DFT results

Calculations on orthorhombic HfF4 (hafnium(IV) fluoride) in #43 with PBEsol (remark: without LO-TO splitting) yield a top optical phonon of 661 cm-1. Calculations on monoclinic Mg3SeS2 in #9 with r2SCAN yield an electron mass (at 30° from c) of 0.26 m_e, an electron mass (along b) of 0.26 m_e and an electron mass (at 30° from the normal to the bc plane) of 0.26 m_e. Calculations on monoclinic InVCl4 in #15 with r²SCAN+U+rVV10 yield a mean spins with what they induce (V) of 2 μB. Calculations on the (0 1 0) surface of orthorhombic Ag2ZnI4 (silver tetraiodozincate) in #31 (top layer 2 I, then Zn, from the bulk band edges) with r²SCAN+rVV10 yield a surface ionization energy of 6.53 eV. With r2SCAN, we obtain for triclinic Y3AgO6 in #2 a volume of 13.5 Å³/atom. With r²SCAN+U, we obtain for monoclinic Cu8Fe2O5(PO4)4 in #12 a volume of 11.9 Å³/atom. With r²SCAN with HSE06 band edges, we obtain for Co incorporated on the U sublattice in tetragonal K2UO4 (potassium uranate) in #139 a transition level below conduction band (+2/+1) of 3.22 eV, a transition level above valence band (+1/-1) of 1.26 eV, a transition level below conduction band (+1/-1) of 2.66 eV, a transition level above valence band (-1/-2) of 1.57 eV and a transition level below conduction band (-1/-2) of 2.35 eV. With r²SCAN+D3(BJ), we obtain for InPS in C2/m a lattice constant a of 11.87 Å, a lattice constant b of 3.592 Å, a lattice constant c of 7.590 Å, a density of 3.954 g/cm³, a mean distance to the nearest neighbour of 2.442 Å and a β of the conventional cell of 112.6 °.